Computed values

With DFT (PBEsol), we obtain for zinc-blende ZnS (F-43m) a cell volume V of 153.7 Å³ and a number of atoms in the cell of 8.

Calculations on tetracobalt nitride (Co₄N) (Pm3̄m) with DFT (r2SCAN) yield a unit cell volume (Z = 1) of 50.87 Å³.

Calculations on zirconium disulfide (ZrS₂) (I4/m) with GFN1-xTB (tight binding) yield a unit cell volume (24 atoms) of 645.0 Å³ and a volume per atom of 26.88 Å³.

Calculations on TlUOsO6 (Imma) with DFT (r2SCAN) yield a volume of the conventional unit cell of 605.2 Å³ and a number of atoms in the cell of 36.

Calculations on lithium barium iodide (LiBaI₃) (Pm3̄m) with DFT (r2SCAN) yield a volume of the conventional unit cell (Z = 1) of 180.8 Å³ and a volume per atom of 36.15 Å³.

With DFT (r2SCAN), we obtain for cadmium lanthanum sulfide (Cd₂LaS₃) (P3̄m1) a unit-cell volume of 134.7 Å³ and a number of atoms in the cell of 6.

With SevenNet-0 (machine-learned potential), we obtain for intermetallic FePd₈ (I4/mmm) a volume of the unit cell of 272.7 Å³ and a number of atoms in the cell of 18.

With hybrid DFT (HSE06), we obtain for LiRbH₂Cl₄ (I222) a conventional cell volume of 383.6 Å³ and a number of formula units Z of 2.

Calculations on ZrLaSbO₆ (P312) with hybrid DFT (HSE06) yield a unit cell volume of 130.0 Å³ and a number of formula units Z of 1.

With MACE-MPA-0 (machine-learned potential), we obtain for Y₂SiSe (R3̄m) a unit cell volume (hexagonal axes) of 299.3 Å³ and a number of formula units Z of 3.

With DFT (PBEsol), we obtain for magnesium aluminum niobium oxide (Mg₂AlNbO₆) (Fm3̄m) a unit cell volume (Z = 4) of 431.8 Å³.

With DFT (r2SCAN), we obtain for intermetallic Ti₂RuPt₅ (Pbam) a conventional cell volume (16 atoms) of 237.0 Å³ and a volume per atom of 14.81 Å³.

Calculations on gamma-pentaniobium trisilicide with DFT (r2SCAN) yield a unit cell volume of 259.7 Å³ and a number of formula units Z of 2.

With PET-OMat-S (machine-learned potential), we obtain for intermetallic Nb₃Ga₂ (P4/mbm) a unit cell volume of 170.6 Å³, a number of atoms in the cell of 10 and a volume per atom of 17.06 Å³.

Calculations on InGaAlSb3 (Cm) with DFT-LDA yield a unit cell volume (12 atoms) of 357.9 Å³.

With DFT (r2SCAN), we obtain for lithium tantalum niobium oxide (Li₂TaNbO₆) (C2) a unit-cell volume of 237.9 Å³ and a number of formula units Z of 2.

Calculations on gadolinium copper bromide (GdCuBr) (P3̄m1) with r²SCAN+rVV10 yield a unit-cell volume (6 atoms) of 149.9 Å³.

With PET-OMAD-S (machine-learned potential), we obtain for wurtzite gallium antimonide a volume of the conventional unit cell of 114.0 Å³ and a number of formula units Z of 2.

With DFT (PBEsol), we obtain for HgCsBrI₂ (P2₁/m) a cell volume V (10 atoms) of 445.3 Å³ and a volume per atom of 44.53 Å³.

Calculations on NiCaO₂Cl (Cmcm) with r²SCAN+U yield a cell volume V (Z = 4) of 319.6 Å³.

Calculations on MnB4 (Immm) with DFT (r2SCAN) yield a volume of the conventional unit cell of 72.78 Å³ and a number of atoms in the cell of 10.

Calculations on intermetallic LiScPt₂ (Fm3̄m) with DFT (PBEsol) yield a cell volume V (Z = 4) of 242.7 Å³ and a volume per atom of 15.17 Å³.

With vdW-DF-cx, we obtain for HgSc2SeTe3 (P1) a volume of the unit cell of 232.3 Å³ and a number of formula units Z of 1.

With r²SCAN+rVV10, we obtain for barium lead selenide (BaPb₄Se₅) (I4/mmm) a cell volume of 610.8 Å³, a number of atoms in the cell of 20 and a volume per atom of 30.54 Å³.